Simulation summary

According to r2SCAN, Ba3SrZn2As2Sb2 in Pm has a volume of 34 Å^3/atom.